Au6 Cr1 Ga1 (Fmmm, No. 69) was studied in r²SCAN, where its ΔH_f equals -0.06 eV/atom.

Within r²SCAN+U, F6 Ga1 In1 Ni1 (P312, No. 149) is found to have a mean atomic volume of 15.7 Å^3/atom.

Within r²SCAN+rVV10, Al2 Ba1 S6 Sn1 (C2/c, No. 15) is found to have a closest Al–S contact distance of 2.21 Å, a closest Sn–S contact distance of 2.51 Å and a closest Ba–S contact distance of 3.15 Å.

Cs2 F2 S2 U1 (C2/m, No. 12) was studied in r²SCAN+rVV10, where its ⟨q_Bader⟩(Cs) equals 0.85 e, its ⟨q_Bader⟩(U) equals 2.35 e, its ⟨q_Bader⟩(S) equals -1.25 e and its ⟨q_Bader⟩(F) equals -0.78 e.

In experiments on RbScO2 (β, P63/mmc) at ambient pressure, a = 3.25, c = 12.79 Å (X-ray diffraction). RbScO2 (P63/mmc) (at 3 GPa) was studied in HSE06, where its length of lattice vector a equals 3.223 Å, its lattice parameter c equals 12.65 Å, its crystal density equals 4.742 g/cm3, its mean nearest-neighbour distance equals 2.309 Å, its d_min(Sc–first shell) equals 2.146 Å and its distance from Sc to its farthest first-shell neighbor equals 2.146 Å.

Within r²SCAN, Pd2 Si3 (P63/mmc, No. 194) is found to have a G of 39 GPa.

Within r²SCAN+rVV10, Fr3H2F (Immm) is found to have a closest Fr–F contact distance of 3.06 Å and a closest Fr–H contact distance of 3.14 Å.

Cd1 Pb4 S3 Se2(100) surface (I4mm, No. 107) (4.2 Å film) was studied in PET-MAD-S 1.6 (machine-learned potential), where its surface energy γ equals 0.21 J/m2.

Within r²SCAN + spin-orbit coupling, Rb4SiTe4 (P42/nmc) is found to have a r2SCAN gap with SOC of 1.90 eV.

Ba6 O16 Pb10 S10 Zr5 (I4/mmm, No. 139) was studied in r²SCAN, where its mean atomic volume equals 20.2 Å^3/atom.

Within r²SCAN, Ge2 Mg2 Rh1 (P4/mbm, No. 127) is found to have an unscreened Drude ħω_p of 3.66 eV, a lowest bare plasma energy over all polarisations of 2.99 eV, a lowest plasmon energy ħω_pl of 15.97 eV, a solar absorptivity of the opaque material of 52 %, a fraction of daylight transmitted by a 10-nm-thick film of 25 % and a width of the hyperbolic frequency range of 0.18 eV.

Within r²SCAN+rVV10, Mo5Si3 (110) [I4/mcm] with a Pr (0001) [P63/mmc] overlayer is found to have an interface separation energy of 3.20 J/m2, a shortest film–substrate distance of 2.90 Å and a Φ(Pr) − Φ(Mo5Si3) of -1.20 eV.

B and Ti on each other's sites in Ti3B4 (Immm) (charge: 0) was studied in r²SCAN, where its total energy change on exchanging the positions of two nearby atoms equals 8.84 eV.

NpI3 (Cmcm) was studied in r²SCAN+rVV10 shifted to the HSE06 gap, where its n(0) equals 2.28, its high-frequency dielectric constant equals 5.20, its 589 nm refractive index equals 2.41, its birefringence in the long-wavelength limit equals 0.158, its birefringence (λ = 589 nm) equals 0.239 and its absorption threshold for vertical transitions at α = 1 μm⁻¹ equals 2.75 eV.

Pu1 Ra2 S6 (P42/nmc, No. 137) was studied in r²SCAN+rVV10, where its total magnetic moment per atom equals 0.00 Bohr magnetons per atom.

Al1 La1 S1 Se1 (Pm, No. 6) was studied in vdW-DF-C09 (remark: doubtful), where its orientationally averaged effective hole mass (harmonic average) equals 0.589 m_0.

La3Se4/SiGe (001) was studied in r²SCAN, where its interfacial energy γ equals 0.69 J/m2.

Within r²SCAN+rVV10, Ag1 As1 Br4 (C2/c, No. 15) is found to have a ΔH_f of -0.44 eV/atom.

Electrons in MgIn2GeN4 (I-42m) was studied in HSE06 + spin-orbit coupling, where its maximum S²σ/τ at 300 K equals 1.7 ×10¹⁰ W/(m K² s), its maximum S²σ/τ at 600 K equals 4.6 ×10¹⁰ W/(m K² s) and its maximum S²σ/τ at 900 K equals 8.2 ×10¹⁰ W/(m K² s).

Al1 Pd6 Sn2 (P-62m, No. 189) was studied in rev-vdW-DF2, where its density of states within about 0.4 eV of the Fermi energy equals 0.338 states/eV per atom.

Within r²SCAN with HSE06 band edges, a strontium substitutional on silver (Sr_{Ag}) in Ag1 Al1 Se4 Zn2 (I-42m, No. 121) (in the growth that favours it most) is found to have a formation energy at the VBM for charge state +1 of 0.66 eV and a formation energy at the VBM for charge state 0 of 2.85 eV.

Au2 Cd3 Cs2 (C2/m, No. 12) was studied in r²SCAN, where its DOS(E_F) (with SOC) equals 0.33 per eV per atom.

Valence-band holes in ordered Hf0.875Zr0.125O2 (I-4m2, No. 119) was studied in HSE06 + spin-orbit coupling, where its thermoelectric power (TEP) at 600 K with doping of 1e+18 per cubic centimetre equals 848 μV K⁻¹, its thermoelectric power (TEP) at 600 K with doping of 1e+19 per cubic centimetre equals 650 μV K⁻¹, its thermoelectric power (TEP) at 600 K with doping of 1e+20 per cubic centimetre equals 452 μV K⁻¹ and its thermoelectric power (TEP) at 600 K with doping of 1e+21 per cubic centimetre equals 259 μV K⁻¹.

Cu1 Hf4 N3 (R-3m, No. 166) was studied in r²SCAN, where its compression modulus equals 207 GPa.